Computed values

Compound, Space group, System, Method, Remark, Result
Sc2Ru12P7, P-6, -, r2SCAN, -, permittivity at 633 nm (ε1) 7.4; permittivity at 633 nm (ε2) 26
BaAg2F5, "C2/m, #12", -, r²SCAN+rVV10, -, nearest neighbours (Ag–F) 2.17 Å; nearest neighbours (Ba–F) 2.84 Å
BaGe2As2, "P42mc, #105", vacancy on the As sublattice, r²SCAN+rVV10 with HSE06 band edges, -, zero phonon line (electron capture at charge 0) 0.50 eV; relaxation energy (electron capture at charge 0) 0.17 eV; mean phonon energy (electron capture at charge 0) 16 meV; lower bound on the Huang Rhys factor (electron capture at charge 0) 10.8; classical barrier to nonradiative capture (electron capture at charge 0) 0.16 eV; emission peak if radiative (electron capture at charge 0) 0.33 eV
NaP2, "C2/m, #12", 600 K, r2SCAN, -, lattice thermal conductivity within one 100 nm grain (a) 0.62 W/(m K); lattice thermal conductivity within one 100 nm grain (b) 2.7 W/(m K); lattice thermal conductivity within one 100 nm grain (c) 0.72 W/(m K)
SrSnSiO5, C2/c, at 300 K, r2SCAN, -, lattice thermal conductivity (a) 3.1 W/(m K); lattice thermal conductivity (b) 2.7 W/(m K); lattice thermal conductivity (c) 2.3 W/(m K)
InAl3P3Sb, P3m1, -, LDA, doubtful, electron effective mass 0.34 m_e
Mg3PN, "P4/mbm, #127", holes, r²SCAN + spin-orbit coupling, -, highest power factor over relaxation time (300 K) 6.5 ×10¹⁰ W/(m K² s); highest power factor over relaxation time (600 K) 19 ×10¹⁰ W/(m K² s); highest power factor over relaxation time (900 K) 45 ×10¹⁰ W/(m K² s)
alpha-AgGaO2, "R-3m, #166", -, r2SCAN, -, mean on site force constant (Ag) 142 N/m; mean on site force constant (Ga) 269 N/m; mean on site force constant (O) 222 N/m
Ti4Nb4Sn3, "I4/mmm, #139", -, r2SCAN, -, shear modulus 57.4 GPa; Young's modulus 151 GPa; Poisson ratio 0.32; density 7.53 g/cm³; hydrostatic bulk modulus 140 GPa; universal anisotropy index 0.50
K2CdAu4S4, Ibam, -, r2SCAN, -, mean Bader basin volume (K) 21.6 Å³; mean Bader basin volume (Cd) 17.6 Å³; mean Bader basin volume (Au) 27.5 Å³; mean Bader basin volume (S) 26.1 Å³
EuNiO3, "Pnma, #62", -, r²SCAN+U, -, states at the Fermi level per eV per atom of its element (Eu 5d) 0.012; states at the Fermi level per eV per atom of its element (Eu 4f) 0.36; states at the Fermi level per eV per atom of its element (Ni 3d) 0.14; states at the Fermi level per eV per atom of its element (O 2p) 0.12
ordered Cs0.5Na0.5N2, "I41/amd, #141", -, r2SCAN, -, magnetic moment 0.3 μB/atom